Calculated properties

formula  space group  theory  remark  result
CaPb₇  P4/mmm  DFT (r2SCAN)  -  total magnetic moment 0.00 μB/formula unit
PaPtGe  P6₃mc  DFT (r2SCAN)  -  net moment m per formula unit 0.00 μ_B
Ru₂TcGa  Fm-3m  DFT (r2SCAN)  -  net moment 0.00 μB/formula unit
Ni₅Ga₂Te₂  P-3m1  DFT (r2SCAN)  the magnetic order is undecided  net magnetic moment 0.53 μB per formula unit
PbNi₂F₆  P-31m  r2SCAN+U  the magnetic order is undecided  total magnetic moment 0.00 μB/formula unit
CsBS₂  P-6m2  DFT (r2SCAN)  -  net magnetic moment 0.00 μB per formula unit
Co₃RhN  Pm-3m  DFT-PBE  -  total magnetic moment 6.02 μB per formula unit
Li6Hg3In  P21/m  DFT (r2SCAN)  -  total spin moment 0.00 μB/formula unit
LiIn₂F₇  Aem2  DFT (r2SCAN)  -  total magnetic moment 0.00 μB/formula unit
double perovskite NaLa₂IrO₆  -  DFT (r2SCAN)  the magnetic order is undecided  net moment per formula unit 2.0 μB
FeSiF₆  P-1  r2SCAN+U  the magnetic order is undecided  total magnetic moment per formula unit 0.00 μB
Zr₃Ir₆FeCo₂  C2/m  MS-B86bl  not the ground state  total spin moment per formula unit 2.30 μB
Ga3O3N  R-3m  DFT (r2SCAN)  -  net moment 0.00 μB/formula unit
HfGeO₄  I4₁/a  PBE0  -  total spin moment per formula unit 0.00 μB
rock salt SnP  Fm-3m  DFT (r2SCAN)  -  total magnetic moment 0.00 μB per formula unit
VPdAu  Ama2  DFT (r2SCAN)  -  net moment 0.00 μB/formula unit
HfZr₃C₂  Amm2  DFT (r2SCAN)  -  net moment 0.00 μB/formula unit
Mn3Bi2O8  Cmce  DFT (r2SCAN)  another spin order may be lower  total magnetic moment 11.00 μB/formula unit
Na2Pb2O5  C2/m  DFT (r2SCAN)  -  total magnetic moment 0.00 μB/formula unit
Cs₂Cu₂Cl₃I₃  Cm  LAK  another spin order may be lower  total magnetic moment per formula unit 1.73 μB
La₅B₂N₆  C2/m  DFT-PBE  -  total magnetic moment 0.00 μB per formula unit
Y3In2  P4/mbm  DFT (r2SCAN)  -  total magnetic moment 0.00 μB per formula unit
GaTaO₄  I4₁md  r2SCAN+U  -  magnetic moment 0.00 μB/formula unit
CaAlSiH  P4/nmm  DFT-PBEsol  -  total magnetic moment 0.00 μB/formula unit
Zn₄Sn₃O₁₀  P-42₁m  DFT (r2SCAN)  -  magnetic moment 0.00 μB per formula unit
Sc4Pd3Cu  P4/mmm  DFT (r2SCAN)  -  total magnetic moment per formula unit 0.00 μB
Zn₄As₂Se  R3m  r2SCAN+rVV10  -  net magnetic moment 0.00 μB per formula unit
Ag₃AsSe₃  R3c  r2SCAN+rVV10  -  total spin moment 0.00 μB per formula unit
ZnGeSb₂  P2₁/m  r2SCAN+rVV10  -  net moment per formula unit 0.00 μB
BaB₂Se₄  Cccm  r2SCAN+rVV10  -  magnetic moment per formula unit 0.00 μB
Y2IrCo3  R-3m  DFT-PBEsol  doubtful: it relaxed to a cell whose proportions differ from the given one's by over 8%; other calculations of this phase find no net moment  net moment m per formula unit 1.94 μ_B
TiMnFe₄Si₂  R-3m  DFT (r2SCAN)  -  magnetic moment per formula unit 3.00 μB